First-principles data

Task: estimate the r2SCAN with HSE06 band edges result for a Pb vacancy in Ti2ZrPb3O9 (space group #25) (2g (0, 0.33, 0.0), in the defect's most favourable growth limit) (remark: further charges may be stable).
Answer: defect formation energy at the valence band maximum (q = -1) 3.42 eV and defect formation energy at the valence band maximum (q = -2) 3.53 eV

Q: What does r2SCAN with HSE06 band edges give for F on the O site in tetragonal TiMg2O4 (8d (0.03, 0.26, 0.75), at the defect's most favourable chemical potentials) (remark: further charges may be stable)?
A: The defect formation energy at the valence band maximum (q = +1) is -3.77 eV and the defect formation energy at the valence band maximum (q = 0) is 0.15 eV.

Task: estimate the r2SCAN with HSE06 band edges result for a Ge self-interstitial in Ca5Ge3O11 (space group #2) (defect formation energy minimized over growth conditions) (remark: further charges may be stable).
Answer: defect formation energy at the valence band maximum (q = +4) -5.98 eV, defect formation energy at the valence band maximum (q = +3) -3.95 eV, defect formation energy at the valence band maximum (q = +2) -2.56 eV, defect formation energy at the valence band maximum (q = +1) 1.12 eV and defect formation energy at the valence band maximum (q = 0) 3.72 eV

Task: estimate the r2SCAN with HSE06 band edges result for Se vacancy in Cu2HgGeSe2S2 (space group C2) (in the growth that favours it most).
Answer: defect formation energy at the valence band maximum (q = 0) 1.32 eV and defect formation energy at the valence band maximum (q = -2) 2.78 eV